DFT results

Mn5FeGe3 (P63/mcm), (10-10) surface
functional: RPBE
RPBE-calculated carbon adsorption energy ΔE_C*: 2.35 eV

Pr3Cu4Sn4 (Immm), (011) surface
functional: RPBE
RPBE-calculated carbon adsorption energy ΔE_C*: 3.42 eV

ZnPo (F-43m), (110) surface
functional: RPBE
remark: relaxed again to a volume 8% larger than its try's
RPBE-calculated carbon adsorption energy ΔE_C*: 5.05 eV